Simulation summary

Crystal & Symmetry & Functional & r2SCAN spin Hall conductivity with spin polarization parallel to the spin current [ħ/e S/cm] & Spin Hall conductivity σSH from the r2SCAN meta-GGA [ħ/e S/cm] \\
\hline
C15 Ir2Sc & Fd-3m & r2SCAN, intrinsic part, bands filled at 300 K & 0 & -498 \\